Computed values

At the r²SCAN+rVV10 level, Bi2CuUS6 in R3 shows a Bi 6s orbital occupancy per atom of 1.9, a mean energy of the filled bismuth 6s states measured from the valence band edge of -10.09 eV, a Bi 6p orbital occupancy per atom of 2.1, a Cu 3d orbital occupancy per atom of 9.7, a mean energy of the filled copper 3d states measured from the valence band edge of -1.27 eV and a U 6d orbital occupancy per atom of 2.6.
According to r2SCAN, CaAu8Sn3 in R3m has an Au 5d orbital occupancy per atom of 9.7, a DOS-weighted average of E − EF over occupied Au 5d states of -4.45 eV, a Sn 5s orbital occupancy per atom of 1.8, a DOS-weighted average of E − EF over occupied Sn 5s states of -6.57 eV, a Sn 5p orbital occupancy per atom of 2.7 and a DOS-weighted average of E − EF over occupied Sn 5p states of -3.13 eV.
At the r²SCAN+U+rVV10 level, FeSn2F6 in P-1 shows a Fe 3d orbital occupancy per atom of 6.1, a mean energy of the filled iron 3d states measured from the valence band edge of -3.28 eV, a Sn 5s orbital occupancy per atom of 1.8, a mean energy of the filled tin 5s states measured from the valence band edge of -3.71 eV, a Sn 5p orbital occupancy per atom of 0.8 and a mean energy of the filled tin 5p states measured from the valence band edge of -4.57 eV.
At the r2SCAN level, Au3Zn7 in C2/m shows an Au 5d orbital occupancy per atom of 9.8, a DOS-weighted average of E − EF over occupied Au 5d states of -5.50 eV, a Zn 3d orbital occupancy per atom of 10 and a DOS-weighted average of E − EF over occupied Zn 3d states of -8.05 eV.
According to r2SCAN, La5CuPb3 in P63/mcm has a Pb 6s orbital occupancy per atom of 1.5, a DOS-weighted average of E − EF over occupied Pb 6s states of -8.28 eV, a Pb 6p orbital occupancy per atom of 3.0 and a DOS-weighted average of E − EF over occupied Pb 6p states of -1.46 eV.
According to r2SCAN, La2H5 in I41/amd has a La 5d orbital occupancy per atom of 1.9, a DOS-weighted average of E − EF over occupied La 5d states of -3.95 eV, a La 4f orbital occupancy per atom of 0.2, a DOS-weighted average of E − EF over occupied La 4f states of -3.29 eV, a H 1s orbital occupancy per atom of 1.1 and a DOS-weighted average of E − EF over occupied H 1s states of -4.55 eV.
At the r2SCAN level, Li3PaPu2S6 in C2/m shows a Pa 6d orbital occupancy per atom of 2.5, a Pa 5f orbital occupancy per atom of 1.8, a DOS-weighted average of E − EF over occupied Pa 5f states of -1.59 eV, a Pu 6d orbital occupancy per atom of 1.9, a Pu 5f orbital occupancy per atom of 5.5 and a DOS-weighted average of E − EF over occupied Pu 5f states of -0.92 eV.
At the r2SCAN level, PaPdP2 in I4/mmm shows a Pa 6d orbital occupancy per atom of 3.0, a Pa 5f orbital occupancy per atom of 1.8, a DOS-weighted average of E − EF over occupied Pa 5f states of -1.58 eV, a Pd 4d orbital occupancy per atom of 9.2, a DOS-weighted average of E − EF over occupied Pd 4d states of -3.43 eV and a P 3p orbital occupancy per atom of 3.3.
At the r2SCAN level, Sc2Rh5Ge in Pbam shows a Ge 4p orbital occupancy per atom of 2.8 and a DOS-weighted average of E − EF over occupied Ge 4p states of -3.96 eV.
According to r2SCAN, Sc6SnGe2S3 in C2/m has a Ge 4s orbital occupancy per atom of 1.4, a DOS-weighted average of E − EF over occupied Ge 4s states of -8.33 eV, a Ge 4p orbital occupancy per atom of 3.3, a DOS-weighted average of E − EF over occupied Ge 4p states of -1.89 eV, a S 3p orbital occupancy per atom of 4.8 and a DOS-weighted average of E − EF over occupied S 3p states of -4.88 eV.
At the r2SCAN level, ThMn2Ge2 in I4/mmm shows a Th 6d orbital occupancy per atom of 3.0, a DOS-weighted average of E − EF over occupied Th 6d states of -2.68 eV, a Th 5f orbital occupancy per atom of 0.5, a DOS-weighted average of E − EF over occupied Th 5f states of -1.79 eV, a Mn 3d orbital occupancy per atom of 5.6 and a DOS-weighted average of E − EF over occupied Mn 3d states of -3.10 eV.
At the r2SCAN level, MgAg4Ga4 in C2/m shows an Ag 4d orbital occupancy per atom of 9.8, a DOS-weighted average of E − EF over occupied Ag 4d states of -5.36 eV, a Ga 4s orbital occupancy per atom of 1.3, a DOS-weighted average of E − EF over occupied Ga 4s states of -6.42 eV, a Ga 4p orbital occupancy per atom of 2.4 and a DOS-weighted average of E − EF over occupied Ga 4p states of -3.63 eV.
At the r²SCAN+U level, In3UBr7 in P1 shows an In 5s orbital occupancy per atom of 1.9, a mean energy of the filled indium 5s states measured from the valence band edge of -2.38 eV, an In 5p orbital occupancy per atom of 0.9, a U 6d orbital occupancy per atom of 2.2, a U 5f orbital occupancy per atom of 2.8 and a mean energy of the filled uranium 5f states measured from the valence band edge of -1.25 eV.
According to r²SCAN+U, Sr4CoO6 in R-3c has a Co 3d orbital occupancy per atom of 7.0, a mean energy of the filled cobalt 3d states measured from the valence band edge of -3.40 eV, an O 2p orbital occupancy per atom of 5.2 and a mean energy of the filled oxygen 2p states measured from the valence band edge of -1.69 eV.
At the r2SCAN level, ScMgZnAl in Pmmm shows a Sc 3d orbital occupancy per atom of 2.2, a DOS-weighted average of E − EF over occupied Sc 3d states of -1.53 eV, a Zn 3d orbital occupancy per atom of 10, a DOS-weighted average of E − EF over occupied Zn 3d states of -7.32 eV, an Al 3p orbital occupancy per atom of 3.0 and a DOS-weighted average of E − EF over occupied Al 3p states of -2.50 eV.
According to r2SCAN, Pd7Cu3 in C2/m has a Pd 4d orbital occupancy per atom of 9.3, a DOS-weighted average of E − EF over occupied Pd 4d states of -2.64 eV, a Cu 3d orbital occupancy per atom of 9.8 and a DOS-weighted average of E − EF over occupied Cu 3d states of -2.06 eV.
At the r2SCAN level, Sr4ZnTi3O12 in Im-3m shows a Zn 3d orbital occupancy per atom of 9.8, a DOS-weighted average of E − EF over occupied Zn 3d states of -5.05 eV, a Ti 3d orbital occupancy per atom of 2.0, a DOS-weighted average of E − EF over occupied Ti 3d states of -3.21 eV, an O 2p orbital occupancy per atom of 5.0 and a DOS-weighted average of E − EF over occupied O 2p states of -2.12 eV.
At the r2SCAN level, Rb2SnO2S in Cmcm shows an O 2p orbital occupancy per atom of 5.1, a mean energy of the filled oxygen 2p states measured from the valence band edge of -2.07 eV, a S 3p orbital occupancy per atom of 5.1 and a mean energy of the filled sulfur 3p states measured from the valence band edge of -0.83 eV.
According to r2SCAN, Ca3GaAs3 in Pnma has a Ga 4s orbital occupancy per atom of 1.1, a mean energy of the filled gallium 4s states measured from the valence band edge of -7.29 eV, a Ga 4p orbital occupancy per atom of 2.1, an As 4s orbital occupancy per atom of 1.7, a mean energy of the filled arsenic 4s states measured from the valence band edge of -10.24 eV and an As 4p orbital occupancy per atom of 4.5.
At the r²SCAN+U+rVV10 level, Fe7Sb10O18Cl8 in P-1 shows an O 2p orbital occupancy per atom of 5.1, a mean energy of the filled oxygen 2p states measured from the valence band edge of -4.26 eV, a Cl 3p orbital occupancy per atom of 5.6 and a mean energy of the filled chlorine 3p states measured from the valence band edge of -3.11 eV.
According to r2SCAN, LiPuOTe in P4/nmm has a Pu 6d orbital occupancy per atom of 1.5, a mean energy of the filled plutonium 6d states measured from the valence band edge of -4.86 eV, a Pu 5f orbital occupancy per atom of 5.3, a mean energy of the filled plutonium 5f states measured from the valence band edge of -1.09 eV, an O 2p orbital occupancy per atom of 4.7 and a mean energy of the filled oxygen 2p states measured from the valence band edge of -4.87 eV.
According to r2SCAN, Sc6InSn in P4/mmm has a Sn 5s orbital occupancy per atom of 1.4, a DOS-weighted average of E − EF over occupied Sn 5s states of -7.93 eV, a Sn 5p orbital occupancy per atom of 3.5 and a DOS-weighted average of E − EF over occupied Sn 5p states of -2.63 eV.
At the r²SCAN+rVV10 level, C14H18I2N2P2 in P21 shows a N 2p orbital occupancy per atom of 3.4, a mean energy of the filled nitrogen 2p states measured from the valence band edge of -4.85 eV, an I 5p orbital occupancy per atom of 5.3 and a mean energy of the filled iodine 5p states measured from the valence band edge of -1.07 eV.
According to r2SCAN, La12Ni5Ga in Immm has a Ga 4s orbital occupancy per atom of 1.3, a DOS-weighted average of E − EF over occupied Ga 4s states of -5.78 eV, a Ga 4p orbital occupancy per atom of 2.3 and a DOS-weighted average of E − EF over occupied Ga 4p states of -1.18 eV.
According to r²SCAN+rVV10, Cs4BaU3S12 in Im-3m has a Cs 5p orbital occupancy per atom of 6.0, a mean energy of the filled cesium 5p states measured from the valence band edge of -7.46 eV, a Ba 5p orbital occupancy per atom of 5.9, a mean energy of the filled barium 5p states measured from the valence band edge of -12.10 eV, a U 6d orbital occupancy per atom of 2.9 and a U 5f orbital occupancy per atom of 2.8.
According to r²SCAN+rVV10, C14H12N2O6 in P21/c has a C 2p orbital occupancy per atom of 2.8, a mean energy of the filled carbon 2p states measured from the valence band edge of -4.80 eV, a H 1s orbital occupancy per atom of 0.7, a mean energy of the filled hydrogen 1s states measured from the valence band edge of -5.57 eV, an O 2p orbital occupancy per atom of 4.3 and a mean energy of the filled oxygen 2p states measured from the valence band edge of -3.64 eV.
According to r²SCAN+U, LiNpO2(PO4) in P-1 has an O 2p orbital occupancy per atom of 4.7 and a mean energy of the filled oxygen 2p states measured from the valence band edge of -2.63 eV.
At the r²SCAN+rVV10 level, BaDy2Se4 in Pnma shows a Ba 5p orbital occupancy per atom of 6.0, a mean energy of the filled barium 5p states measured from the valence band edge of -12.49 eV, a Dy 5d orbital occupancy per atom of 1.8, a Se 4p orbital occupancy per atom of 4.9 and a mean energy of the filled selenium 4p states measured from the valence band edge of -1.85 eV.
At the r2SCAN level, TaNb3N in P2/m shows a Ta 5d orbital occupancy per atom of 3.9, a DOS-weighted average of E − EF over occupied Ta 5d states of -1.76 eV, a Nb 4d orbital occupancy per atom of 4.0, a DOS-weighted average of E − EF over occupied Nb 4d states of -2.34 eV, a N 2p orbital occupancy per atom of 4.0 and a DOS-weighted average of E − EF over occupied N 2p states of -5.99 eV.
At the r2SCAN level, Sr3Pd3Ga2 in Pnma shows a Pd 4d orbital occupancy per atom of 9.5, a DOS-weighted average of E − EF over occupied Pd 4d states of -3.01 eV, a Ga 4s orbital occupancy per atom of 1.5, a DOS-weighted average of E − EF over occupied Ga 4s states of -6.28 eV, a Ga 4p orbital occupancy per atom of 2.6 and a DOS-weighted average of E − EF over occupied Ga 4p states of -2.20 eV.
At the r2SCAN level, Sr3Ga3Al2 in Cmcm shows a Ga 4s orbital occupancy per atom of 1.3, a DOS-weighted average of E − EF over occupied Ga 4s states of -6.05 eV, a Ga 4p orbital occupancy per atom of 2.7, a DOS-weighted average of E − EF over occupied Ga 4p states of -1.86 eV, an Al 3p orbital occupancy per atom of 2.4 and a DOS-weighted average of E − EF over occupied Al 3p states of -2.55 eV.
According to r2SCAN, HfNbNiGe2 in C2/m has a Ge 4s orbital occupancy per atom of 1.3, a DOS-weighted average of E − EF over occupied Ge 4s states of -9.83 eV, a Ge 4p orbital occupancy per atom of 3.0 and a DOS-weighted average of E − EF over occupied Ge 4p states of -4.03 eV.